First-principles data

crystal & space group & theory & remark & result \\
\hline
amorphous Si44La24Ti17Te15 oxide & - & r2SCAN+rVV10 & a learned potential made the glass & mass density 4.214 g/cm3; Young's modulus of elasticity 73.294 GPa; average coordination number of the cations 5.034; average bond length 2.039 Å; formation energy E_f -2.939 eV atom⁻¹ \\
Sc4RhPt2 & R-3m & DFT (r2SCAN) & - & G-modulus 52.4 GPa; Young's modulus of elasticity 138 GPa; Poisson's ratio (μ) 0.31; ρ 8.32 g/cm3; bulk modulus under hydrostatic loading 122 GPa; universal anisotropy factor A_U 0.46 \\
pyrochlore FeF₃ & - & r2SCAN+U & - & closest Fe–F contact distance 1.94 Å \\
Pb3SnBr6Cl2 & C2/m & r2SCAN+rVV10 & - & electron effective mass m_e* along the b direction 0.32 m_e; electron effective mass at 30° from the c axis 0.52 m_e; electron effective mass at 9° from [101] 0.86 m_e \\